Task: estimate the PBE+U result for monoclinic ZnCo$_{2}$O$_{3}$ in Cc.
Answer: magnetic moment 0.0 μB per atom